Computed values

- SrNp2N4 (I41/amd, tetragonal): r2SCAN electron mass (in the ab plane) 4.1 m_e, electron mass (along c) 2.8 m_e
- La6MnSb2 (P-62m, hexagonal): r2SCAN+rVV10 mean Bader charge (La) 0.88 e, mean Bader charge (Mn) -1.64 e, mean Bader charge (Sb) -1.83 e
- Ba2Zr6BCl17 (I4/m, tetragonal), at a temperature of 300 K: r2SCAN+rVV10 frequency below which heat is carried in 100 nm grains (50%) 33 cm-1, frequency below which heat is carried in 100 nm grains (90%) 211 cm-1
- Sr2Cu3O5 (Cmmm, orthorhombic), at a temperature of 300 K: r2SCAN lattice thermal conductivity 7.0 W/(m K), isotopically pure lattice thermal conductivity 7.1 W/(m K), lattice thermal conductivity in 100 nm grains 4.9 W/(m K), lattice thermal diffusivity 2.6 mm²/s, isochoric heat capacity 2.65 MJ/(m³ K), heat capacity weighted anharmonic linewidth percent of frequency 2.4